At the HSE06+D3(BJ) level, BiSbTe3 (P2/m, monoclinic) (at 1 GPa) shows a calculated band gap of 0.33 eV.
According to r²SCAN+rVV10, C18H24CdN10O6 (P-1, triclinic) has a hole mass (at 8° from [1−1−1]) of 4.0 m_e, a hole mass (at 14° from [01−1]) of 7.7 m_e and a hole mass (at 13° from a) of 11 m_e.
According to r²SCAN with HSE06 band edges, N on S's site in CuPdSbS3 (P212121) (site 4a at 0.22 0.13 0.91) has a transition level above valence band (0/-1) of 0.03 eV and a transition level below conduction band (0/-1) of 1.32 eV.
According to r²SCAN, FeLaP2Ru (I-4m2, tetragonal) has a hydrostatic bulk modulus of 90.8 GPa.
According to r²SCAN+rVV10, BrCaNd3O4Se2 (Amm2, orthorhombic) has a shear modulus of 31 GPa and a Young's modulus of 82 GPa.
According to r²SCAN, HfPd3Zr (C2/m, monoclinic) has a mean Bader basin volume (Hf) of 13.7 Å³, a mean Bader basin volume (Zr) of 14.1 Å³ and a mean Bader basin volume (Pd) of 19.9 Å³.
According to r²SCAN, Cd5SSe2Te2 (R3m) has a lowest optical phonon at the zone centre (negative if imaginary) of 18.56 cm⁻¹.
At the r²SCAN+U level, the CrF3 (11-20) surface (R-3c, rhombohedral) (terminated by 2 F over F, from the bulk band edges) shows a surface ionization energy of 8.99 eV.
According to HSE06+BSE, Mg2SeCl2 (P-3m1) has a refractive index at 589 nm with excitons of 2.145.
At the r²SCAN level, K4RuO5 (C2) shows a formation energy of -1.48 eV per atom.
At the r²SCAN level, CrCuPd3 (C2/c, monoclinic) shows a magnetic moment of 0.00 μB per atom.
According to r²SCAN, Zr2CoRu (P4/mmm) has a magnetisation of 0.19 T and a spin polarisation at Fermi level of 52 %.